Q: What does r2SCAN+rVV10 give for a random alloy of AgIn0.5Ga0.5Se2 (space group I-42d)?
A: The mean nearest-neighbor In–Se bond distance is 2.59 Å and the mean nearest-neighbor Ga–Se bond distance is 2.42 Å.

Q: What does r2SCAN+rVV10 give for P41212 SiO2(001) on R-3m NaHoS2(10-14)?
A: The W$_{sep}$ is 0.89 J/m^2, the closest atomic contact across the interface is 2.13 Å and the dipole-induced potential shift at the interface is 2.05 eV.

Task: estimate the r2SCAN+rVV10 result for glassy AsTeSe (atomic ratio As:Te:Se = 40:33:27) (remark: a learned potential made the glass).
Answer: mass per unit volume 4.99 g cm⁻³

Task: estimate the r²SCAN result for LaMgNiAl (space group Amm2).
Answer: free-carrier plasma frequency 3.02 eV, RMS Fermi velocity 4.12 ×10⁵ m/s, product of electrical resistivity ρ and carrier mean free path λ 23.0 ×10⁻¹⁶ Ω m², plasma frequency along the direction where it is lowest 2.81 eV, maximum plasma energy ħω_p 3.38 eV and resistivity × MFP along the best axis 19.6 ×10⁻¹⁶ Ω m²

Task: estimate the r²SCAN result for Ag$_5$S$_2$F (space group Cm).
Answer: N(E$_F$) 0.074 per eV per atom

Q: What does r2SCAN + spin-orbit coupling give for holes in CaAl$_2$C$_2$ (space group P$\bar{3}$m1) (remark: The undoped crystal's own electrons and holes change the coefficient by 10 μV/K or more up to 10¹⁸ per cm³ at 900 K, and the second set's often at heavier doping and lower temperature too. Those values hang on the gap, and on giving electrons and holes the same relaxation time. r2SCAN usually makes a gap too narrow. HSE06 gives these bands a gap of 1.59 eV)?
A: The thermoelectric power (TEP) at 300 K with doping of 1e+18 per cubic centimetre is 568 uV/K, the thermoelectric power (TEP) at 300 K with doping of 1e+19 per cubic centimetre is 372 uV/K, the thermoelectric power (TEP) at 300 K with doping of 1e+20 per cubic centimetre is 192 uV/K and the thermoelectric power (TEP) at 300 K with doping of 1e+21 per cubic centimetre is 78 uV/K.

Q: What does r²SCAN give for Mg$_2$Pd$_5$P$_2$ (space group P4/mmm)?
A: The volume is 15 Å³/atom.

Task: estimate the HSE06 + spin-orbit coupling result for holes in ordered Ba$_{0.5}$Sr$_{0.25}$Ca$_{0.25}$Te (space group P2/m).
Answer: thermoelectric power (TEP) at 900 K with doping of 1e+18 per cubic centimetre 613 uV/K, thermoelectric power (TEP) at 900 K with doping of 1e+19 per cubic centimetre 416 uV/K, thermoelectric power (TEP) at 900 K with doping of 1e+20 per cubic centimetre 226 uV/K and thermoelectric power (TEP) at 900 K with doping of 1e+21 per cubic centimetre 79 uV/K